| Crystal | Symmetry | Method | Remark | Result |
|---|---|---|---|---|
| YScCu2 | P4/mmm | PET-MAD-S 1.6 (machine-learned potential) | - | unit-cell volume 75.28 Å³; number of formula units Z 1 |
| cubic CuMgPtSb | F-43m | DFT (PBEsol) | - | cell volume V 266.6 Å³; number of atoms in the cell 16 |
| orthorhombic CuPSe | Pnma | DFT (PBEsol) | - | unit-cell volume (12 atoms) 227.9 Å³; volume per atom 18.99 Å³ |
| tetragonal SrRu₂SiP | I4mm | revTPSS | - | unit cell volume 175.0 Å³; number of formula units Z 2; volume per atom 17.50 Å³ |
| B5AlN6 | P3m1 | DFT (PBEsol) | - | volume of the conventional unit cell 79.20 Å³; number of formula units Z 1; volume per atom 6.600 Å³ |
| RaGa2Br6 | R3 | r2SCAN+rVV10 | - | volume of the unit cell (hexagonal axes) 974.7 Å³; number of formula units Z 3; volume per atom 36.10 Å³ |
| tetragonal Tl₃BiSe₄ | I4/mmm | DFT (PBEsol) | - | cell volume V (Z = 2) 434.7 Å³; volume per atom 27.17 Å³ |
| Fe5Ni6Al | Immm | r2SCAN meta-GGA | - | volume of the conventional unit cell 271.3 Å³; number of formula units Z 2 |
| ZnSn2Cl6 | P21/c | r2SCAN+rVV10 | - | conventional cell volume (Z = 2) 437.4 Å³ |
| TiCu2 | Cmcm | EAM (force field) | doubtful: it relaxed to a cell whose proportions differ from the given one's by over 8% | cell volume 166.6 Å³; number of atoms in the cell 12 |
| trigonal lanthanum titanium trioxide | P3m1 | MACE-MPA-0 (machine-learned potential) | - | unit cell volume 67.86 Å³; number of atoms in the cell 5 |
| Zn2GeTe4 | I-4 | HSE06+D3 | - | volume of the conventional unit cell 397.2 Å³; number of formula units Z 2 |